First-principles data

Compound, Symmetry, Case, Theory, Remark, Result
WMoB4, R3m, -, MS2, -, density of states within about 0.4 eV of the Fermi level 0.280 states/eV per atom
PdGa₅, "I4/mcm, no. 140", -, PBEsol, doubtful, density of states within about 0.4 eV of the Fermi level 0.243 states/eV per atom
Ti₄NbN₅, "C2/m, no. 12", "neutral V_N (next to 1 Nb and 5 Ti), cell size N_atoms = 30", PBEsol, -, density of states within about 0.4 eV of the Fermi level 0.427 states/eV per atom
L12 AgPd₃, -, -, PBE, -, density of states within about 0.4 eV of the Fermi level 0.973 states/eV per atom; shear modulus (Hill average) 42.40 GPa; Young's modulus (Hill average) 115.8 GPa; Poisson's ratio (Hill average) 0.365; longitudinal speed of sound in a polycrystal 4.227 km/s; transverse speed of sound in a polycrystal 1.947 km/s
ordered FeSe₀.₅Te₀.₅, "P-6m2, no. 187", -, RPBE, -, density of states within about 0.4 eV of the Fermi level 1.039 states/eV per atom; spin polarisation near the Fermi level -43.69 %; largest spin moment on one atom 2.238 μB
fluorite-type niobium dihydride, -, -, PBEsol, -, density of states within about 0.4 eV of the Fermi level 0.337 states/eV per atom; shear modulus (Hill average) 83.24 GPa; Young's modulus (Hill average) 218.3 GPa; elastic constant C11 288.0 GPa; elastic constant C12 145.1 GPa; elastic constant C44 92.16 GPa
Be₂Ir₄GaAl, "R-3m, no. 166", -, PBEsol, -, density of states within about 0.4 eV of the Fermi level 0.328 states/eV per atom
BaPbNb2O6, P4/mmm, -, r2SCAN, -, density of states within about 0.4 eV of the Fermi level 0.281 states/eV per atom
GeSi₅C₅Sn, "P3m1, no. 156", "neutral V_Si (site 4 of 5), cell size N_atoms = 36", GFN1-xTB (tight binding), -, density of states within about 0.4 eV of the Fermi level 0.258 states/eV per atom
Si8C3Ge5, Cm, +1.2% biaxial strain in the (001) plane, PBEsol, -, "density of states within about 0.4 eV of the Fermi level 0.141 states/eV per atom; mean in-plane stress, positive in tension 1.275 GPa"
bcc bismuth, -, -, WC, -, density of states within about 0.4 eV of the Fermi level 0.645 states/eV per atom
Ni₂RuGa₃, "P-3m1, no. 164", -, PBE, -, density of states within about 0.4 eV of the Fermi level 0.547 states/eV per atom
CaHg, R-3m, -, LDA, -, density of states within about 0.4 eV of the Fermi level 0.575 states/eV per atom
beryllium (Be), "P6₃/mmc, no. 194", -, PBEsol, -, density of states within about 0.4 eV of the Fermi level 0.070 states/eV per atom
TaVO₄, "Cmmm, no. 65", "Cl_O (next to 1 Ta and 2 V), 25% Cl doping", PBEsol, -, density of states within about 0.4 eV of the Fermi level 0.434 states/eV per atom; spin polarisation near the Fermi level 62.94 %; net spin moment of the cell 2.928 μB; largest spin moment on one atom 1.801 μB
Na2V3S6Te, P-62m, +3.38% shear strain between [0001] and [1-100], rev-vdW-DF2, -, density of states within about 0.4 eV of the Fermi level 0.429 states/eV per atom